La6ZnGe2S14 (P3) by r2SCAN + spin-orbit coupling => r2SCAN gap with the coupling 2.31 eV
GaH2P3O10·2H2O (P2/c) by r2SCAN + spin-orbit coupling => r2SCAN gap with the coupling 6.23 eV
C2H6NI2 (P-1) by r2SCAN + spin-orbit coupling => r2SCAN gap with the coupling 1.79 eV
Li4P4O8N4H4·4H2O (P-1) by r2SCAN + spin-orbit coupling => r2SCAN gap with the coupling 5.25 eV
C5H11NO (P21/c) by r2SCAN + spin-orbit coupling => r2SCAN gap with the coupling 5.54 eV
SrCaAgSb (F-43m) by r2SCAN + spin-orbit coupling => r2SCAN gap with the coupling 0.14 eV
CsLiZrBr6 (P-31c) by r2SCAN + spin-orbit coupling => r2SCAN gap with the coupling 3.18 eV
C7H6AgN5 (P21/c) by r2SCAN + spin-orbit coupling => r2SCAN gap with the coupling 3.08 eV
AuAlTe2 (Cc) by r2SCAN + spin-orbit coupling => r2SCAN gap with the coupling 1.10 eV
Y2AgCuO4 (P-6m2) by r2SCAN + spin-orbit coupling => r2SCAN gap with the coupling 2.34 eV
ZnIn2Se2S2 (P1) by r2SCAN + spin-orbit coupling => r2SCAN gap with the coupling 1.66 eV
Ra3In2O6 (I4/mmm) by r2SCAN + spin-orbit coupling => r2SCAN gap with the coupling 1.16 eV
Rb4BeAs2 (R-3m) by r2SCAN + spin-orbit coupling => r2SCAN gap with the coupling 1.19 eV
Rb2ScInTe4 (I-42m) by r2SCAN + spin-orbit coupling => r2SCAN gap with the coupling 2.10 eV
CuAl5Te8 (C2) by r2SCAN + spin-orbit coupling => r2SCAN gap with the coupling 1.08 eV
NaLi2Rh3O6 (C2/m) by r2SCAN + spin-orbit coupling => r2SCAN gap with the coupling 1.71 eV